Computed values

Q: What does HSE06+SOC give for the In$_{0.5}$Ga$_{0.5}$As$_{0.1875}$P$_{0.8125}$/Ga$_{0.5}$In$_{0.5}$P heterojunction (substrate: GaAs(110))?
A: The conduction band step from In0.5Ga0.5As0.1875P0.8125 to Ga0.5In0.5P is 0.095 eV, the valence band step from Ga0.5In0.5P to In0.5Ga0.5As0.1875P0.8125 is 0.146 eV, the calculated energy gap of In$_{0.5}$Ga$_{0.5}$As$_{0.1875}$P$_{0.8125}$ is 1.705 eV and the calculated energy gap of Ga0.5In0.5P is 1.945 eV.

Q: What does HSE06+SOC give for the Hg$_{0.1875}$Zn$_{0.625}$Cd$_{0.1875}$S$_{0.4375}$Se$_{0.5625}$/Zn$_{0.8125}$Mg$_{0.1875}$S$_{0.125}$Se$_{0.875}$ heterojunction (substrate: GaAs(001))?
A: The conduction band step from Hg$_{0.1875}$Zn$_{0.625}$Cd$_{0.1875}$S$_{0.4375}$Se$_{0.5625}$ to Zn$_{0.8125}$Mg$_{0.1875}$S$_{0.125}$Se$_{0.875}$ is 0.702 eV, the valence band step from Zn$_{0.8125}$Mg$_{0.1875}$S$_{0.125}$Se$_{0.875}$ to Hg$_{0.1875}$Zn$_{0.625}$Cd$_{0.1875}$S$_{0.4375}$Se$_{0.5625}$ is 0.105 eV, the calculated energy gap of Hg$_{0.1875}$Zn$_{0.625}$Cd$_{0.1875}$S$_{0.4375}$Se$_{0.5625}$ is 1.755 eV and the calculated energy gap of Zn$_{0.8125}$Mg$_{0.1875}$S$_{0.125}$Se$_{0.875}$ is 2.561 eV.

Task: estimate the HSE06+SOC result for the Mg$_{0.9375}$Cd$_{0.0625}$Te/Mg$_{0.4375}$Cd$_{0.5625}$Te heterojunction (substrate: CdTe(001)).
Answer: conduction band step from Mg0.9375Cd0.0625Te to Mg0.4375Cd0.5625Te -0.494 eV, valence band step from Mg0.4375Cd0.5625Te to Mg0.9375Cd0.0625Te -0.333 eV, calculated energy gap of Mg0.9375Cd0.0625Te 2.767 eV and calculated energy gap of Mg0.4375Cd0.5625Te 1.941 eV

Q: What does HSE06+SOC give for the Hg$_{0.0625}$Zn$_{0.9375}$S$_{0.1875}$Te$_{0.8125}$/Hg$_{0.5}$Mg$_{0.5}$S$_{0.5625}$Se$_{0.4375}$ heterojunction (substrate: InP(001))?
A: The conduction band step from Hg$_{0.0625}$Zn$_{0.9375}$S$_{0.1875}$Te$_{0.8125}$ to Hg$_{0.5}$Mg$_{0.5}$S$_{0.5625}$Se$_{0.4375}$ is -1.03 eV, the valence band step from Hg$_{0.5}$Mg$_{0.5}$S$_{0.5625}$Se$_{0.4375}$ to Hg$_{0.0625}$Zn$_{0.9375}$S$_{0.1875}$Te$_{0.8125}$ is 1.03 eV, the calculated energy gap of Hg$_{0.0625}$Zn$_{0.9375}$S$_{0.1875}$Te$_{0.8125}$ is 1.73 eV and the calculated energy gap of Hg$_{0.5}$Mg$_{0.5}$S$_{0.5625}$Se$_{0.4375}$ is 1.74 eV.

Q: What does a dielectric-dependent hybrid+SOC give for the Ca$_{0.5}$Sr$_{0.5}$SnO$_{3}$/Pb$_{0.5}$Ba$_{0.5}$ZrO$_{3}$ heterojunction (substrate: Sr$_{0.5}$Pb$_{0.5}$Hf$_{0.5}$Sn$_{0.5}$O$_{3}$(001)) (remark: this method failed a lab check: barrier for electrons)?
A: The conduction band step from Ca0.5Sr0.5SnO3 to Pb0.5Ba0.5ZrO3 is 1.18 eV.

Q: What does HSE06+SOC give for GaSb/GaAs0.3125Sb0.6875 on GaSb(001)?
A: The conduction band step from GaSb to GaAs$_{0.3125}$Sb$_{0.6875}$ is -0.321 eV, the valence band step from GaAs$_{0.3125}$Sb$_{0.6875}$ to GaSb is 0.0327 eV, the calculated energy gap of GaSb is 0.589 eV and the calculated energy gap of GaAs$_{0.3125}$Sb$_{0.6875}$ is 0.300 eV.

Task: estimate the HSE06+SOC result for the InP$_{0.125}$As$_{0.875}$/In$_{0.625}$Al$_{0.375}$As$_{0.25}$P$_{0.75}$ heterojunction (substrate: InAs$_{0.25}$P$_{0.75}$(001)).
Answer: conduction band step from InP0.125As0.875 to In0.625Al0.375As0.25P0.75 0.772 eV, valence band step from In0.625Al0.375As0.25P0.75 to InP0.125As0.875 0.415 eV, calculated energy gap of InP0.125As0.875 0.439 eV and calculated energy gap of In$_{0.625}$Al$_{0.375}$As$_{0.25}$P$_{0.75}$ 1.63 eV

Task: estimate the a dielectric-dependent hybrid+SOC result for KTaO3/YSc0.5Lu0.5O3 on KTaO3(001) (remark: this method failed a lab check: barrier for electrons).
Answer: conduction band step from KTaO$_{3}$ to YSc$_{0.5}$Lu$_{0.5}$O$_{3}$ 3.234 eV

Task: estimate the HSE06+SOC result for Al0.5Ga0.5As0.3125P0.6875/Al0.25Ga0.75As0.375P0.625 on GaAs(001).
Answer: conduction band step from Al$_{0.5}$Ga$_{0.5}$As$_{0.3125}$P$_{0.6875}$ to Al$_{0.25}$Ga$_{0.75}$As$_{0.375}$P$_{0.625}$ 0.118 eV, valence band step from Al$_{0.25}$Ga$_{0.75}$As$_{0.375}$P$_{0.625}$ to Al$_{0.5}$Ga$_{0.5}$As$_{0.3125}$P$_{0.6875}$ -0.167 eV, calculated energy gap of Al$_{0.5}$Ga$_{0.5}$As$_{0.3125}$P$_{0.6875}$ 1.83 eV and calculated energy gap of Al$_{0.25}$Ga$_{0.75}$As$_{0.375}$P$_{0.625}$ 1.78 eV

Task: estimate the a dielectric-dependent hybrid+SOC result for the β-Ga$_{1.75}$Al$_{0.25}$O$_{3}$/β-In$_{0.5}$Al$_{1.5}$O$_{3}$ heterojunction (substrate: β-Ga$_{2}$O$_{3}$(010)).
Answer: conduction band step from β-Ga1.75Al0.25O3 to β-In0.5Al1.5O3 0.580 eV, calculated energy gap of β-Ga1.75Al0.25O3 5.240 eV and calculated energy gap of β-In0.5Al1.5O3 6.079 eV

Q: What does HSE06+SOC give for In0.0625Ga0.9375As/Al0.75Ga0.25As0.75Sb0.25 on GaAs(001)?
A: The conduction band step from In$_{0.0625}$Ga$_{0.9375}$As to Al$_{0.75}$Ga$_{0.25}$As$_{0.75}$Sb$_{0.25}$ is 0.247 eV, the valence band step from Al$_{0.75}$Ga$_{0.25}$As$_{0.75}$Sb$_{0.25}$ to In$_{0.0625}$Ga$_{0.9375}$As is -0.00340 eV, the calculated energy gap of In$_{0.0625}$Ga$_{0.9375}$As is 1.19 eV and the calculated energy gap of Al$_{0.75}$Ga$_{0.25}$As$_{0.75}$Sb$_{0.25}$ is 1.44 eV.

Task: estimate the a dielectric-dependent hybrid+SOC result for the β-Ga$_{1.5}$Al$_{0.5}$O$_{3}$/β-Ga$_{1.25}$Al$_{0.75}$O$_{3}$ heterojunction (substrate: β-Ga$_{2}$O$_{3}$(010)).
Answer: conduction band step from β-Ga1.5Al0.5O3 to β-Ga1.25Al0.75O3 0.279 eV, calculated energy gap of β-Ga1.5Al0.5O3 5.440 eV and calculated energy gap of β-Ga1.25Al0.75O3 5.781 eV